Computed values

compound & space group & system & theory & remark & E$_{f}$ [eV] \\
\hline
Al$_{3}$As$_{4}$Ga & P3m1 & neutral Al-on-As antisite (Al$_{As}$) (site 4 of 4), 32-atom cell, μ$_{i}$ = μ$_{i}$(pure element) & hybrid DFT (HSE06) & doubtful: it includes the strain energy of another functional's geometry & 4.03 \\
Ga$_{3}$Mg$_{10}$Zn$_{3}$ & P-62m & neutral Zn-on-Ga antisite (Zn$_{Ga}$), 32-atom cell, μ$_{i}$ = μ$_{i}$(pure element) & PET-OMAD-S (machine-learned potential) & - & 0.21 \\
CaLa$_{2}$Se$_{4}$ & P2/m & neutral Ca-on-La antisite (Ca$_{La}$) (site 1 of 2), 28-atom cell, μ$_{i}$ = μ$_{i}$(pure element) & DFT (LDA) & doubtful: it includes the strain energy of another functional's geometry & 1.68 \\
Cd2STe & I-42d & neutral Cd interstitial, 40-atom cell, from the pure elements & r2SCAN+D3(BJ)+SOC & doubtful: it includes the strain energy of another functional's geometry & 2.10 \\
gamma-CMo & P-6m2 & neutral C vacancy defect (Vac$_{C}$), in the carbon-rich limit & DFT (r2SCAN) & - & 2.01 \\
chalcopyrite AgGaSe$_{2}$ & - & neutral Ga vacancy defect (Vac$_{Ga}$), in the gallium-rich limit & DFT (r2SCAN) & - & 3.85 \\
GeO$_{6}$Se$_{2}$ & P2$_{1}$/c & neutral O vacancy defect (Vac$_{O}$), Wyckoff 4e, x = 0.28, y = 0.16, z = 0.98, oxygen-rich growth conditions & DFT (r2SCAN) & - & 3.13 \\
BaCaZnIn & F-43m & neutral H interstitial, 32-atom cell, from the pure elements & optB88-vdW & doubtful: it includes the strain energy of another functional's geometry & -0.15 \\
Te$_{6}$Zr$_{5}$ & P-3m1 & neutral Zr vacancy defect (Vac$_{Zr}$), Wyckoff site 6g, x = 0.3, y = 0, z = 0, zirconium-rich environment & r2SCAN+rVV10 & - & 1.18 \\
AlNiTi$_{2}$ & P4/mmm & neutral interstitial H atom (H$_{i}$), 32-atom cell, μ$_{i}$ = μ$_{i}$(pure element) & r2SCAN+rVV10 & - & -0.40 \\
C$_{6}$Ta$_{3}$Ti$_{2}$W & P-1 & neutral Ti vacancy defect (Vac$_{Ti}$), 24-atom cell, μ$_{i}$ = μ$_{i}$(pure element) & r2SCAN+SOC & doubtful: it includes the strain energy of another functional's geometry & 5.70 \\
FeGe$_{3}$Mn$_{4}$ & P-31m & neutral Ge vacancy defect (Vac$_{Ge}$), 32-atom cell, μ$_{i}$ = μ$_{i}$(pure element) & DFT (PBEsol) & - & 2.54 \\